Simulation summary

According to a model fitted to full electron-phonon transport (PBEsol, on bands fitted to HSE06's, with spin-orbit coupling), ZnTe has a highest direction-averaged hole power factor (PF), modeled by a fit to full matrix elements of 13 μW/(cm K²) and an optimized power factor S²σ for electron doping (directional mean, model calibrated on full matrix elements) of 8.4 μW/(cm K²).